Pd6Ag5Bi in Cmmm was studied in r2SCAN meta-GGA, where its unit cell volume (24 atoms) equals 399.3 Å³.

Within DFT (PBE), chromium gallium aluminum carbide (Cr₄GaAlC₂) in P6̄m2 is found to have a conventional cell volume of 88.91 Å³ and a number of atoms in the cell of 8.

Cu3Zn7 in C2/m was studied in r2SCAN meta-GGA, where its volume of the conventional unit cell (Z = 2) equals 259.2 Å³ and its volume per atom equals 12.96 Å³.

wolframite-type ScTaO₄ was studied in r2SCAN meta-GGA, where its conventional cell volume (12 atoms) equals 140.7 Å³.

Within rVV10, C₁₆H₁₂Se₂ in P2₁ is found to have a unit-cell volume (Z = 2) of 642.4 Å³.

1T-NbSe2 in P-3m1 was studied in r2SCAN+D3(BJ), where its unit cell volume equals 65.54 Å³, its number of formula units Z equals 1 and its volume per atom equals 21.85 Å³.

holmium iridium fluoride (HoIrF₇) in P2₁ was studied in r2SCAN meta-GGA, where its unit cell volume equals 252.2 Å³ and its number of formula units Z equals 2.

Within SCAN+rVV10, LaYO₂F₂ in P4mm is found to have a unit cell volume (Z = 1) of 87.19 Å³.

MgCd2S3 in Cmc21 was studied in r2SCAN+rVV10, where its volume of the conventional unit cell (24 atoms) equals 579.4 Å³ and its volume per atom equals 24.14 Å³.

WTi intermetallic in P4₂/mmc was studied in r2SCAN meta-GGA, where its unit cell volume equals 130.4 Å³ and its number of formula units Z equals 4.

Within r2SCAN meta-GGA, L21 Co₂MnAl is found to have a unit-cell volume (16 atoms) of 181.1 Å³.

Within r2SCAN meta-GGA, Y2SeS in R3m is found to have a cell volume (hexagonal axes, 12 atoms) of 272.8 Å³ and a volume per atom of 22.73 Å³.